First-principles data

At the r²SCAN level, In4TeS3 (C2/m) (Cm order with 0% unlike pairs) shows a configurational energy (Pm ordering taken as zero) of 6.198 meV per atom.